First-principles data

SrRh6Sb3As (space group P-6m2) by r2SCAN => unit cell volume 194.9 Å³, number of atoms in the cell 11, volume per atom 17.72 Å³